Simulation summary

compound, symmetry, system, method, result
CaCe₃Cs₃S₈, "R-3m, No. 166", -, r²SCAN+rVV10, energy above hull (E_hull) 35 meV atom⁻¹; atomization energy per atom 4.84 eV/atom; density of states at the Fermi energy 0.93 per eV per atom; unrenormalised electronic heat capacity coefficient 33.0 mJ/(mol K²); theoretical density 3.91 g/cm3
Al₂CoGa, "Cmcm, No. 63", -2% biaxial strain in the (010) plane, PBEsol+DMFT, Sommerfeld coefficient γ 3.764 mJ/(mol K²)